Calculated properties

Y8GeBi3Te4 [No. 166] by r²SCAN+rVV10 => Te 5p partial density of states at the Fermi level per eV per Te atom 0.074
ZnRh3La2Ge4 [No. 115] by DFT (r2SCAN) => La 5d partial density of states at the Fermi level per eV per La atom 0.64, La 4f partial density of states at the Fermi level per eV per La atom 0.084, Rh 4d partial density of states at the Fermi level per eV per Rh atom 0.59, Zn 3d partial density of states at the Fermi level per eV per Zn atom 0.017, Ge 4s partial density of states at the Fermi level per eV per Ge atom 0.027, Ge 4p partial density of states at the Fermi level per eV per Ge atom 0.44
Sc5Pd2 [Ibam] by DFT (r2SCAN) => Sc 3d partial density of states at the Fermi level per eV per Sc atom 1.01, Pd 4d partial density of states at the Fermi level per eV per Pd atom 0.13
GaZn4Au3Ba2 [No. 115] by DFT (r2SCAN) => Ba 5d partial density of states at the Fermi level per eV per Ba atom 0.78, Au 5d partial density of states at the Fermi level per eV per Au atom 0.056, Zn 3d partial density of states at the Fermi level per eV per Zn atom 0.006, Ga 4s partial density of states at the Fermi level per eV per Ga atom 0.044, Ga 4p partial density of states at the Fermi level per eV per Ga atom 0.69